[r²SCAN] Ag3Mg3Sc2 (R3m, No. 160): energy above hull = 3 meV/atom, cohesive energy = 2.93 eV/atom, states at Fermi level = 0.67 per eV per atom, unenhanced Sommerfeld coefficient = 12.64 mJ/(mol K²), density = 5.16 g/cm³